Crystal  Symmetry  Case  Functional  Remark  Result
ZrS₂(0001) covered by Al₆Ge₅(101̄1)  -  -  r2SCAN+rVV10  -  shortest nearest-neighbour distance across the interface 2.32 Å
LaZnPO  R3̄m  -4.5% [112̄0] uniaxial strain  GGA-PBEsol  without LO-TO splitting  top zone-centre optical mode 405 cm⁻¹
AgInAl₄Se₈  C2  -  r2SCAN+rVV10  -  elastic stiffness C46 0.3 GPa
BiAsSe3  P21/m  holes  HSE06 + spin-orbit coupling  -  thermopower at room temperature for a doping level of 1e+18 cm⁻³ 541 uV/K; thermopower at room temperature for a doping level of 1e+19 cm⁻³ 345 uV/K; thermopower at room temperature for a doping level of 1e+20 cm⁻³ 163 uV/K; thermopower at room temperature for a doping level of 1e+21 cm⁻³ 50 uV/K
La₂Zn₆Ge₃  P6̄2m  -  r²SCAN  -  DOS(E_F) 0.098 per eV per atom
Y₆BiO₁₂  R3̄  -  r²SCAN  -  Pugh's ratio B/G 2.10; speed of sound (longitudinal) 6.53 km/s; transverse acoustic velocity 3.52 km/s; average acoustic velocity 3.93 km/s; Debye characteristic temperature 486 K; κ_min 1.3 W m-1 K-1
lead(IV) sulfide (PbS₂)  I4/mcm  holes  HSE06 + spin-orbit coupling  -  thermopower at 900 K for a doping level of 1e+18 cm⁻³ -5 uV/K; thermopower at 900 K for a doping level of 1e+19 cm⁻³ 150 uV/K; thermopower at 900 K for a doping level of 1e+20 cm⁻³ 100 uV/K
CuGaF₆  R3̄  -  r²SCAN  -  E_hull 21 meV per atom; E_coh 3.76 eV/atom; ρ_calc 4.62 g cm⁻³